Computed values

| crystal | symmetry | system | theory | result | experiment |
|---|---|---|---|---|---|
| AlB2PAs2 | Imm2 | +2.4% uniaxial strain along [010] | r2SCAN meta-GGA | lowest optical phonon frequency at Γ (imaginary shown as negative) 158.8 1/cm; isotropic average of the lattice thermal conductivity tensor at 300 K 100.2 W m-1 K-1; Tr(κ_L)/3 at 300 K with zero isotopic mass variance 101.3 W m-1 K-1 | - |
| Ti2PdPtAl2 | No. 187 | - | r2SCAN meta-GGA | electric field gradient (EFG) V_zz at titanium nuclei -4.18 ×10²¹ V/m²; EFG asymmetry (Ti) 0.00; abs(C_Q) for Ti 25.0 MHz; highest Ti NQR frequency 5.35 MHz; electric field gradient (EFG) V_zz at palladium nuclei 8.79 ×10²¹ V/m²; EFG asymmetry (Pd) 0.00 | - |
| C3Si3N8 | No. 174 | - | WC | average volume per atom 8 Å3/atom | - |
| NaSeO4 | No. 2 | - | DFT (PBEsol) | CBM effective mass 0.95 m0 | - |
| antimony telluride | No. 166 | - | HSE06+D3 | computed bandgap 0.2 eV | band gap = 0.3 eV (rhombohedral) |
| LaCo2Al3 | No. 63 | - | r2SCAN meta-GGA | abs(C_Q) for Co 17.8 MHz; highest Co NQR frequency 3.58 MHz | - |
| t-hafnium oxide | - | - | r2SCAN meta-GGA | lowest optical phonon frequency at Γ (imaginary shown as negative) 69.00 1/cm; κ_ph ∥ c at 300 K 3.676 W m-1 K-1 | HfO2 (monoclinic, P21/c): thermal conductivity = 1.14 W/(m K) |
| PaUO4 | No. 141 | - | r2SCAN+U | average volume per atom 14 Å3/atom | - |
| Cs2RbCu2F7 | No. 139 | - | r2SCAN meta-GGA | Cu–F nearest-neighbor distance 1.90 Å; Rb–F nearest-neighbor distance 2.87 Å; Cs–F nearest-neighbor distance 2.98 Å | - |
| YPt2B2C | I4/mmm | - | r2SCAN meta-GGA | net magnetization 0.0 μB per atom | - |
| fergusonite lanthanum niobate | - | Ce_La, at the chemical potential limit most favorable to the defect | r2SCAN with HSE06 band edges | ΔH_f (E_F = E_VBM + E_g/2) -0.07 eV | - |
| arsenopyrite (iron arsenic sulfide) | - | Se_S, at the chemical potential limit most favorable to the defect | r2SCAN with HSE06 band edges | formation energy in the 0 charge state with the Fermi level at the valence band maximum 0.37 eV | - |
| Li4TeS | No. 123 | - | r2SCAN meta-GGA | basal-plane hole effective mass 0.57 m0; hole effective mass along [001] 2.5 m0 | - |
| Pca2_1 HfO2(110)/Fm-3m GeTe(110) interface | - | - | r2SCAN+rVV10 with HSE06 band edges | barrier height for holes going from HfO2 to GeTe -3.71 eV; barrier height for electrons going from GeTe to HfO2 2.05 eV | - |
| C17H19NO3 | P21 | - | r2SCAN+rVV10 | m*_h,b 6.3 m0 | - |
| K2NaAlAs2 | No. 72 | - | r2SCAN+rVV10 | band gap pressure coefficient 189 meV/GPa; computed volume deformation potential of the band gap a_V -5.05 eV; computed slope of the minimum direct gap vs. ln(V/V_0) -4.89 eV; bulk modulus B 26.7 GPa | - |